Calculated properties

1L-WS2/1L-WSe2
functional: r²SCAN+rVV10
binding energy Eb: 17.7 meV Å⁻²
d_int: 3.54 Å
interfacial dipole: 0.0271 eV

1L-W0.75Mo0.25Te2/1L-HfSeS
functional: r²SCAN+rVV10
remark: unreliable, as it has next to no gap
binding energy Eb: 15.5 meV Å⁻²
d_int: 3.60 Å
interfacial dipole: -0.124 eV

1L-InSe/1L-WSTe
functional: r²SCAN+rVV10
binding energy Eb: 14.6 meV Å⁻²
d_int: 3.67 Å
interfacial dipole: 0.126 eV

1L-MoTeSe/1L-Bi2Te3
functional: r²SCAN+rVV10
binding energy Eb: 15.5 meV Å⁻²
d_int: 3.54 Å
interfacial dipole: 0.0160 eV

1L-ZnPS3/1L-GaS
functional: r²SCAN+rVV10
binding energy Eb: 13.11 meV Å⁻²
d_int: 3.588 Å
interfacial dipole: 0.022 eV

1L-InSe/1L-SiH
functional: r²SCAN+rVV10
binding energy Eb: 7.87 meV Å⁻²
d_int: 2.717 Å
interfacial dipole: 0.022 eV

1L-arsenene/1L-GaSe
functional: r²SCAN+rVV10
binding energy Eb: 11.54 meV Å⁻²
d_int: 3.667 Å
interfacial dipole: 0.05 eV

InSe on HfNBr
functional: r²SCAN+rVV10
binding energy Eb: 12.45 meV Å⁻²
d_int: 3.496 Å
interfacial dipole: 0.086 eV